Calculated properties

| Crystal | Space group | Method | Vibrational Helmholtz free energy at 50 K [meV atom⁻¹] | Vibrational Helmholtz free energy at 100 K [meV atom⁻¹] | Vibrational Helmholtz free energy at 200 K [meV atom⁻¹] | Vibrational Helmholtz free energy at 298 K [meV atom⁻¹] | Vibrational Helmholtz free energy at 600 K [meV atom⁻¹] | Vibrational Helmholtz free energy at 1000 K [meV atom⁻¹] |
|---|---|---|---|---|---|---|---|---|
| O$_{4}$PdS | C2/c | r²SCAN | 91 | 90 | 81 | 65 | -12 | -165 |
| BaNd$_{2}$O$_{5}$Pt | P4/mbm | r²SCAN | 49 | 47 | 32 | 8 | -103 | -308 |
| Lu6RuO12 | R-3 | r²SCAN | 58 | 56 | 45 | 26 | -70 | -254 |
| LiVO2 | C2/m | r2SCAN+U | 70 | 69 | 63 | 51 | -23 | -177 |
| Ga$_{4}$O$_{9}$Sr$_{3}$ | P$\bar{1}$ | r²SCAN | 61 | 59 | 48 | 28 | -68 | -251 |
| BeP$_{4}$Si$_{2}$Zn | I$\bar{4}$ | r²SCAN | 62 | 60 | 52 | 36 | -51 | -223 |
| half-Heusler BiDyPt | - | r²SCAN | 18 | 11 | -18 | -58 | -227 | -510 |
| AlLaSe$_{2}$ | Pm | r²SCAN | 28 | 24 | 3 | -29 | -169 | -416 |
| AlBeLa$_{3}$S$_{7}$ | P6$_{3}$ | r²SCAN | 40 | 37 | 22 | -4 | -123 | -339 |
| BiBr$_{3}$ | C2/m | r2SCAN+rVV10 | 14 | 4 | -32 | -80 | -270 | -582 |
| CF$_{2}$Sc$_{2}$ | R$\bar{3}$m | r2SCAN+rVV10 | 61 | 61 | 53 | 38 | -46 | -215 |
| OZr$_{6}$ | P$\bar{3}$1m | r²SCAN | 34 | 31 | 13 | -15 | -144 | -373 |
| Ca6VN5 | P63/mcm | r²SCAN | 55 | 53 | 42 | 23 | -75 | -262 |
| F$_{4}$OV$_{2}$ | C2/c | r2SCAN+U | 59 | 58 | 49 | 32 | -56 | -231 |
| OSiY | R$\bar{3}$m | r²SCAN | 54 | 53 | 43 | 25 | -70 | -253 |
| Sc2CrIr5B2 | P4/mbm | r²SCAN | 44 | 42 | 27 | 3 | -112 | -322 |